orthorhombic CoLa$_{3}$Sr (Cmmm, #65) | DFT-r2SCAN | bare Drude plasma energy 2.32 eV | lowest plasmon energy 9.46 eV | plasmonic quality factor −ε$_{1}$/ε$_{2}$ at 633 nm 0.15 | opaque-surface solar absorptance α$_{sol}$ 40 % | luminous transmittance of a 10 nm thick film 26 % | width of the hyperbolic region 0.00 eV